Computed values

Within r²SCAN, CaU$_{2}$O$_{7}$ (space group R$\bar{3}$m, #166) is found to have a hull distance of 33 meV/atom, an E$_{coh}$ of 6.64 eV/atom, a density ρ of 8.17 g/cm³ and a formation energy E$_{f}$ calculated with spin–orbit coupling (SOC) of -3.393 eV/atom.

Li$_{6}$NpO$_{6}$ (space group R$\bar{3}$m, #166) was studied in r2SCAN+U, where its hull distance equals 0.0 meV/atom and its density ρ equals 4.24 g/cm³.

Within r²SCAN, CdBeSe$_{2}$ (space group P$\bar{4}$m2, #115) is found to have a hull distance of 78 meV/atom, an E$_{coh}$ of 3.26 eV/atom and a density ρ of 5.16 g/cm³.

Within r²SCAN, Pb2TeO5 (space group C2/c) is found to have a hull distance of 0.0 meV/atom, an E$_{coh}$ of 4.02 eV/atom, a density ρ of 8.70 g/cm³ and a formation energy E$_{f}$ calculated with spin–orbit coupling (SOC) of -1.167 eV/atom. When Pb2TeO5 (C2/c) is measured, the density is 8.806 g/cm³ (ottoite, calculated from X-ray cell).